Calculations on RaSrGa4O8 in Imm2 with r2SCAN yield an average QTAIM atomic volume of Ra of 28.8 Å3, an average QTAIM atomic volume of Sr of 16.8 Å3, an average QTAIM atomic volume of Ga of 8.9 Å3 and an average QTAIM atomic volume of O of 16.0 Å3.
Calculations on Fe on the Cd site in ordered Hg0.5Cd0.5S in Pmn2_1 with r²SCAN+rVV10 with HSE06 band edges yield an emission bandwidth at 300 K for hole capture by a center of charge 0 of 0.27 eV.
Calculations on Ga2Al2BAs5 in R3m with r2SCAN yield a unit cell dimension a of 3.901 Å, a c-axis length of 47.95 Å, a ρ of 4.563 g cm⁻³ and a mean nearest-neighbour distance of 2.337 Å.
Calculations on Ir2NiAg2 in R-3m with PBEsol+DMFT yield a computed band-gap energy of 0.00 eV.